{"formula": "monoclinic gallium sesquioxide", "case": "complex of a F-for-O substitution and a Be-for-Ga substitution", "xc": "r²SCAN", "lowest energy found relative to the nearest pair (charge 0, 3.3 Å apart) [eV]": 0.74, "lowest energy found relative to the nearest pair (charge 0, 3.55 Å apart) [eV]": 0.78, "lowest energy found relative to the nearest pair (charge 0, 4.29 Å apart) [eV]": 0.70, "lowest energy found relative to the nearest pair (charge 0, 4.49 Å apart) [eV]": 0.82}